Calculated properties

Fe5GaAl2 [I4/mmm] by PBEsol (remark: other calculations of this phase find no net moment) -> net magnetic moment per formula unit 4.57 μB
SnB4O7 [P2/c] by r2SCAN -> net magnetic moment per formula unit 0.00 μB
Sr2GeAs2TeO12 [C2/m] by HSE06 -> net magnetic moment per formula unit 0.00 μB
Ti(OH)4 [Fdd2] by r2SCAN+U+rVV10 -> net magnetic moment per formula unit 0.00 μB
AgLa3O5 [Pm] by r2SCAN -> net magnetic moment per formula unit 0.00 μB
Ba5PbMo4O18 [C2] by HSE06 -> net magnetic moment per formula unit 0.00 μB
thortveitite-type cobalt(II) pyrophosphate by r2SCAN+rVV10 (remark: other calculations of this phase find no net moment) -> net magnetic moment per formula unit 6.00 μB
ZrPtP [P63/mmc] by r2SCAN -> net magnetic moment per formula unit 0.00 μB
FePdRhGe [F-43m] by PBEsol (remark: another spin order may be lower) -> net magnetic moment per formula unit 3.25 μB
Mn4P3 [C2/m] by SOGGA (remark: other calculations of this phase find no net moment) -> net magnetic moment per formula unit 8.73 μB
K2MgBeF6 [Fm-3m] by r2SCAN -> net magnetic moment per formula unit 0.00 μB
neptunium monoselenide [Fm-3m] by LDA+SOC (remark: another spin order may be lower) -> net magnetic moment per formula unit 3.07 μB
ScIn3O6 [Ia-3] by HSE06 -> net magnetic moment per formula unit 0.00 μB
RuSiO5 [C2/c] by r2SCAN+rVV10 (remark: the magnetic order is undecided) -> net magnetic moment per formula unit 0.00 μB
Ti5Si3 [P63/mcm] by optB86b-vdW -> net magnetic moment per formula unit 0.00 μB
La3In4Ge [I4/mcm] by r2SCAN -> net magnetic moment per formula unit 0.00 μB
Lu2IrCo [P4/mmm] by PBEsol -> net magnetic moment per formula unit 0.37 μB
BFO [Pcca] by r2SCAN -> net magnetic moment per formula unit 0.00 μB
ZrGa26As27 [F-43m] by r2SCAN (remark: the magnetic order is undecided) -> net magnetic moment per formula unit 0.99 μB
SrTiN2 [P4/nmm] by r2SCAN -> net magnetic moment per formula unit 0.00 μB
CdMnZnS3 [Imm2] by PBEsol (remark: not the ground state) -> net magnetic moment per formula unit 5.00 μB
Sr4Zn3Al [Pmm2] by r2SCAN -> net magnetic moment per formula unit 0.73 μB
Hf4C3O [Pm-3m] by PBEsol -> net magnetic moment per formula unit 0.00 μB
Th4MnFe3Si4 [P-42m] by r2SCAN -> net magnetic moment per formula unit 0.43 μB
LaNiRhGe2 [I-4m2] by r2SCAN -> net magnetic moment per formula unit 1.08 μB
LiTmS2 [R-3m] by HSE06 (remark: other calculations of this phase find no net moment) -> net magnetic moment per formula unit 2.0 μB
CsKSb [R-3m] by r2SCAN+rVV10 -> net magnetic moment per formula unit 0.00 μB
LaY4Pd3 [P4/mmm] by r2SCAN -> net magnetic moment per formula unit 0.00 μB
Ca4ZnSi7 [P3m1] by r2SCAN -> net magnetic moment per formula unit 0.00 μB
BaPr4Cu4 [Immm] by r2SCAN+rVV10 (remark: 4f moments left out; the magnetic order is undecided) -> net magnetic moment per formula unit 0.67 μB
Sr2InPaO6 [I4/m] by PBE -> net magnetic moment per formula unit 0.00 μB
Mn2CoNi [Pmmm] by PBEsol -> net magnetic moment per formula unit 0.01 μB